First-principles data

Crystal; Space group; System; Theory; Grain-interior phonon thermal conductivity parallel to a at 100 nm grain size [W m⁻¹ K⁻¹]; κL along b in a single 100 nm grain [W m⁻¹ K⁻¹]; κL along c in a single 100 nm grain [W m⁻¹ K⁻¹]
NbO₂I; Pnma, #62; at 300 K; r²SCAN+rVV10; 0.56; 7.7; 8.9